* P6/mmm TaB2(10-11) on P63/mmc InGaO3(0001): r2SCAN+rVV10 (remark: this method failed a lab check: work of separation) W$_{sep}$ 1.31 J/m²
* Rb$_{2}$GeClBr$_{5}$ (I4mm, tetragonal), +2.4% (001) biaxial strain: PET-MAD-S 1.6 (machine-learned potential) strain energy per atom 1.695 meV atom⁻¹, average in-plane stress (tensile positive) 0.346 GPa
* In$_{2}$ZnGeN$_{4}$ (Pm, monoclinic), in the In$_{2}$ZnSnN$_{4}$ lattice: HISS computed direct band gap 1.633 eV
* AgRuNi$_{2}$C (P4/mmm, tetragonal): DFT (PBEsol) (remark: without LO-TO splitting) highest-frequency Γ mode without LO–TO splitting 520 cm^-1
* NaCe$_{3}$GeS$_{7}$ (P6$_{3}$, hexagonal): DFT (r2SCAN) electron effective mass m* 26.00 m_0
* TaWB (Cmcm, orthorhombic): DFT (r2SCAN) colour parameter L* 77, a* 1, CIE b* 2, chroma C* 2
* MgSb$_{2}$I$_{2}$ (R-3m, rhombohedral): r2SCAN+rVV10 incompressibility 19 GPa
* perovskite SmTiO$_{3}$: r2SCAN+U Ti-site V$_{zz}$ 6.72 ×10²¹ V/m², asymmetry parameter η of the Ti EFG tensor 0.67, magnitude of e²qQ/h at the Ti site 40.2 MHz, highest Ti NQR frequency 8.20 MHz
* Ni$_{2}$AlSi (Fm-3m, cubic), in the Ru$_{2}$AlSi lattice: DFT (r2SCAN) (remark: without LO-TO splitting) highest-frequency Γ mode without LO–TO splitting 265 cm^-1
* ordered Cs$_{1.5}$Rb$_{0.5}$TeO$_{3}$ (P-3m1, trigonal): r2SCAN+rVV10 energy above hull (E$_{hull}$) 0.0 meV atom⁻¹, E$_{coh}$ 3.78 eV per atom, mass density 4.66 g cm⁻³, formation energy with SOC -1.664 eV per atom
* Ca$_{4}$MgF$_{10}$ (I4/m, tetragonal), electrons as charge carriers: HSE06+SOC peak relaxation-time-normalized power factor at room temperature 3.1 ×10¹⁰ W/(m K² s), peak relaxation-time-normalized power factor at 600 K 8.7 ×10¹⁰ W/(m K² s), peak relaxation-time-normalized power factor at 900 K 15 ×10¹⁰ W/(m K² s)
* CoNiVSi3 (I212121): hybrid DFT (HSE06) E$_{form}$ -0.40 eV per atom
* CeAgMnF$_{6}$ (P-31c, trigonal): r2SCAN+U closest Mn–F contact distance 2.12 Å, closest Ce–F contact distance 2.32 Å, closest Ag–F contact distance 2.47 Å
* cubic Cu$_{3}$N, $\mathrm{O_{N}}$ defect: hybrid DFT (HSE06) (+/0) donor level above the valence band 0.85 eV, (+/0) donor level below the conduction band 0.02 eV
* Bi$_{2}$Cu$_{2}$O$_{2}$SeS (P4mm, tetragonal): r2SCAN shifted to the HSE06 gap real part of the refractive index at 589 nm with the electric field perpendicular to c 3.78, index of refraction for c-polarized light (589 nm) 3.76
* BiAt (C2/m, monoclinic): r2SCAN+rVV10 average Bader volume of Bi 34.7 Å3, average Bader volume of At 49.7 Å3